DFT results

Fe3Ru (Pmmn, No. 59) was studied in r2SCAN meta-GGA, where its largest spin moment within a sphere equals 2.93 μB and its best other order less best altermagnet equals -203 meV per magnetic atom.

AgInGa4Te2S2Se4 (P2) was studied in optB88-vdW, where its volume equals 26.7 Å³ per atom.

Within r2SCAN+rVV10, CeISi (P-3m1, No. 164) is found to have a mean Bader charge (Ce) of 1.47 e, a mean Bader charge (Si) of -0.83 e and a mean Bader charge (I) of -0.65 e.

Within r2SCAN meta-GGA, BaGa4O7 (Pmn21, No. 31) is found to have a specific heat at 300 K of 0.431 J/(g K).

LaPd4Sn12 (Im-3) was studied in r2SCAN meta-GGA, where its permittivity at 633 nm (ε1) equals -7.7 and its permittivity at 633 nm (ε2) equals 32.

Fe9LaSc2 (R-3m, No. 166) was studied in r2SCAN meta-GGA, where its log moment slope with log volume equals 0.73 and its hydrostatic bulk modulus equals 115 GPa.

LaPd2Zn4 (P42/mnm, No. 136) was studied in r2SCAN meta-GGA, where its absorption of a small sphere in water (400 to 700 nm) equals 17 μm²/μm³ and its absorption of a small sphere in water (700 to 1350 nm) equals 5.5 μm²/μm³.

BiO6Re2 (C2/c, No. 15) was studied in r2SCAN meta-GGA, where its shear modulus equals 95 GPa and its Young's modulus equals 239 GPa.

Nb2CAs MAX phase (P63/mmc) was studied in r2SCAN meta-GGA, where its unscreened plasma energy of free electrons equals 5.10 eV, its least unscreened plasma energy over polarisations equals 4.85 eV, its lowest plasmon equals 21.44 eV, its plasmonic quality −ε1/ε2 at 633 nm equals 0.07, its sunlight absorbed by an opaque piece equals 43 % and its daylight through a 10 nm film equals 24 %.

Within r2SCAN+U, Y2ZnMnO6 (P21/c) is found to have a highest phonon frequency of 675 cm-1, a mean phonon frequency of 347 cm-1, a Debye temperature of the mean phonon frequency of 665 K, a widest phonon gap of 0 cm-1, a zero point energy of 64.5 meV/atom and an isochoric specific heat at 298 K of 0.492 J/(g K).

CaCu2Si (R-3m) was studied in HSE06 hybrid DFT, where its calculated band gap equals 0.00 eV.

AsBaS3 (P21/c, No. 14) was studied in HSE06 hybrid DFT, where its calculated least direct gap equals 3.35 eV and its calculated band gap with spin-orbit coupling equals 3.26 eV.

Within r2SCAN meta-GGA, Ca2HfTaAs4 (P2/m) is found to have a quadrupole coupling size (Ta) of 762 MHz and a highest NQR line (Ta) of 156 MHz.

InLiPd4 (F-43m, No. 216) was studied in vdW-DF, where its density of states within about 0.4 eV of the Fermi level equals 0.595 states/eV per atom.

Ge3OTi5 (P63/mcm, No. 193) was studied in r2SCAN meta-GGA, where its thermal expansion at 300 K (a) equals 7.4 ppm/K, its thermal expansion at 300 K (b) equals 7.4 ppm/K and its thermal expansion at 300 K (c) equals 15.5 ppm/K.

Ag3AsS4 (I-42m) was studied in HSE06 hybrid DFT, where its calculated widest gap near the Fermi level equals 1.603 eV and its calculated gap between filled and empty levels equals 1.603 eV.